Calculated properties

When Ba2GaO3Br in P4/nmm is calculated with MACE-MPA-0+D3(BJ) (machine-learned potential), the C44 is 24.02 GPa, the VRH Poisson's ratio is 0.237, the speed of sound (longitudinal, polycrystalline) is 3.701 km/s, the polycrystalline shear wave velocity is 2.172 km/s and the Debye temperature derived from elastic moduli is 269.1 K.
When NaPt2S3 in R-3m is calculated with PET-OMAD-S+D3(BJ) (machine-learned potential), the C44 is 14.60 GPa, the VRH Poisson's ratio is 0.300, the speed of sound (longitudinal, polycrystalline) is 3.309 km/s, the polycrystalline shear wave velocity is 1.769 km/s and the Debye temperature derived from elastic moduli is 221.5 K.
When BaPbWO6 in P312 is calculated with CHGNet 0.3.0+D3(BJ) (machine-learned potential), the C44 is 27.91 GPa, the VRH Poisson's ratio is 0.333, the speed of sound (longitudinal, polycrystalline) is 4.116 km/s, the polycrystalline shear wave velocity is 2.058 km/s and the Debye temperature derived from elastic moduli is 270.1 K.
We ran PBEsol on LiNbOsSn in F-43m and found that its C44 is 105.9 GPa, its VRH Poisson's ratio is 0.305, its speed of sound (longitudinal, polycrystalline) is 5.151 km/s, its polycrystalline shear wave velocity is 2.728 km/s and its Debye temperature derived from elastic moduli is 363.5 K.
When Y3AuAl3Si2 in P-62m is calculated with PET-OMat-S (machine-learned potential), the C44 is 67.45 GPa, the VRH Poisson's ratio is 0.282, the speed of sound (longitudinal, polycrystalline) is 5.239 km/s, the polycrystalline shear wave velocity is 2.886 km/s and the Debye temperature derived from elastic moduli is 353.4 K.
When Pd2Ni in P-3m1 is calculated with PET-OMat-S (machine-learned potential), the C44 is 58.26 GPa, the VRH Poisson's ratio is 0.344, the speed of sound (longitudinal, polycrystalline) is 4.804 km/s, the polycrystalline shear wave velocity is 2.340 km/s and the Debye temperature derived from elastic moduli is 325.0 K.
We ran PET-OMAD-S (machine-learned potential) on Zr2TiGe2 in P4/mbm and found that its C44 is 90.62 GPa, its VRH Poisson's ratio is 0.268, its speed of sound (longitudinal, polycrystalline) is 5.489 km/s, its polycrystalline shear wave velocity is 3.090 km/s and its Debye temperature derived from elastic moduli is 391.1 K.
When tetraarsenic triselenide in R-3m is calculated with rev-vdW-DF2, the C44 is 36.35 GPa and the VRH Poisson's ratio is 0.243.
We ran PET-OMAD-S (machine-learned potential) on IrCo3Si4 in R3 and found that its C44 is 97.83 GPa, its VRH Poisson's ratio is 0.315, its speed of sound (longitudinal, polycrystalline) is 6.420 km/s, its polycrystalline shear wave velocity is 3.340 km/s and its Debye temperature derived from elastic moduli is 496.1 K.
When Ag2Ga3Al3 in R32 is calculated with PET-OMAD-S (machine-learned potential), the C44 is 16.16 GPa, the VRH Poisson's ratio is 0.411, the speed of sound (longitudinal, polycrystalline) is 3.812 km/s, the polycrystalline shear wave velocity is 1.484 km/s and the Debye temperature derived from elastic moduli is 195.2 K.
When In6PAs4Sb in P3m1 is calculated with PET-OMAD-S (machine-learned potential), the C44 is 13.03 GPa, the VRH Poisson's ratio is 0.334, the Vickers hardness HV from an empirical formula is 2.859 GPa, the speed of sound (longitudinal, polycrystalline) is 3.722 km/s, the polycrystalline shear wave velocity is 1.857 km/s and the Debye temperature derived from elastic moduli is 202.4 K.
We ran EAM (force field) on PtPd6Ag in P4/mmm and found that its C44 is 69.79 GPa and its VRH Poisson's ratio is 0.375.
When ordered Hg0.125Zn0.875S0.75Te0.25 in P3m1 is calculated with PBEsol, the C44 is 22.77 GPa, the VRH Poisson's ratio is 0.320, the speed of sound (longitudinal, polycrystalline) is 4.394 km/s, the polycrystalline shear wave velocity is 2.259 km/s and the Debye temperature derived from elastic moduli is 268.8 K.
We ran MACE-MPA-0 (machine-learned potential) on Sc4AsO4 in I4/m and found that its C44 is 72.85 GPa, its VRH Poisson's ratio is 0.273, its speed of sound (longitudinal, polycrystalline) is 7.177 km/s, its polycrystalline shear wave velocity is 4.012 km/s and its Debye temperature derived from elastic moduli is 558.4 K.
When ordered In0.25Ga0.75As0.75Sb0.25 in P3m1 is calculated with PBEsol, the C44 is 26.61 GPa, the VRH Poisson's ratio is 0.274, the Vickers hardness HV from an empirical formula is 4.743 GPa, the speed of sound (longitudinal, polycrystalline) is 4.307 km/s, the polycrystalline shear wave velocity is 2.402 km/s and the Debye temperature derived from elastic moduli is 270.3 K.
We ran rVV10 on cobalt(II) fluorosulfate in P-3 and found that its C44 is 16.29 GPa, its maximum atom-resolved spin moment is 2.612 μB and its VRH Poisson's ratio is 0.215.